compound; symmetry; method; colour CIELAB (L*); colour CIELAB (a*); colour CIELAB (b*); colour CIELAB (C*)
S2 Sn1 Ta1; P-6m2, no. 187; DFT (r2SCAN); 70; 7; 5; 9
YRuAl; Pbcm; DFT (r2SCAN); 78; 0.00; -1; 1
Ni2 Pt1; Cmcm, no. 63; DFT (r2SCAN); 87; 1; 1; 1
In1 Pt3 Sr2 Zn4; P-4m2, no. 115; DFT (r2SCAN); 83; 0.00; 9; 9
U3Ni3Sn4; I-43d; DFT (r2SCAN); 74; 2; 3; 4
Mo1 Rh2 Ti3; P4/mmm, no. 123; DFT (r2SCAN); 80; -1; 6; 6
Ba1 In2 Pd4; I4/mcm, no. 140; DFT (r2SCAN); 77; 2; 8; 8
Au3 Ga1 In2; Cmcm, no. 63; DFT (r2SCAN); 90; -1; -1; 1
Ir4 Ni1 Y5; P4/mmm, no. 123; DFT (r2SCAN); 75; 7; 18; 20
In2 La3 Mg7; R-3m, no. 166; DFT (r2SCAN); 85; 0.00; 5; 5
Ge3 Pd1 Te4 Y8; R-3m, no. 166; r²SCAN+rVV10; 67; 4; 2; 5
Mn6RhPt; P4/mmm; DFT (r2SCAN); 82; -1; 4; 4
S1 Si3 Te3 Y8; R-3m, no. 166; r²SCAN+rVV10; 67; 6; 1; 6
Cr1 Mn1 Zr1; Imma, no. 74; DFT (r2SCAN); 79; -2; 3; 4
Au2 Sb1 Te1; R3m, no. 160; DFT (r2SCAN); 90; -1; 2; 3
Ca1 In2 La1 Mg2; P-3m1, no. 164; DFT (r2SCAN); 78; -3; 4; 5
Mo3 Pt1 V4; P4/mmm, no. 123; DFT (r2SCAN); 82; 1; 0.00; 1
Ba3Fe2O7; I4/mmm; r²SCAN+U; 50; 3; -12; 13
Al2 Pd1 Pt8; C2/m, no. 12; DFT (r2SCAN); 85; 0.00; 5; 5
S2 Se1 Zr2; C2/m, no. 12; DFT (r2SCAN); 58; 15; 7; 16
Cu2 Ge1; P4/nmm, no. 129; DFT (r2SCAN); 81; 8; 6; 10
Ca1 Ga1 Rh1 Sr1; R3m, no. 160; r²SCAN+rVV10; 77; 2; -1; 2
Nb1 Ni4 Pt1; F-43m, no. 216; DFT (r2SCAN); 83; 1; 0.00; 1
Al1 Ba2 Ga3 Pt4; P-4m2, no. 115; DFT (r2SCAN); 81; 2; 11; 11
B1 Sc2 Sn1 Y1; P4/mmm, no. 123; DFT (r2SCAN); 74; 2; -3; 4
P2 Se1 Zr1; Pm, no. 6; r²SCAN+rVV10; 70; -3; 3; 5
Ba1 Se1 Te1; Imm2, no. 44; r²SCAN+rVV10; 61; 5; 2; 5
P1 Se2 Te1 Y4; P2/m, no. 10; r²SCAN+rVV10; 55; 24; 7; 25
SrPd4In6; P-6m2; DFT (r2SCAN); 86; -1; 11; 11
BaYAu2Ge2; P-3m1; DFT (r2SCAN); 76; 1; 11; 11
Sb1 Sn4 Te3; I4/mmm, no. 139; r²SCAN+rVV10; 88; 2; -1; 3
Ba1 Ga1 In2 Ru1; P4/mmm, no. 123; DFT (r2SCAN); 74; 3; 0.00; 3